KBiGeS₄ in P2₁/c, #14, T = 300 K
functional: r2SCAN+rVV10
frequency below which heat is carried (50%): 25 cm-1
frequency below which heat is carried (90%): 127 cm-1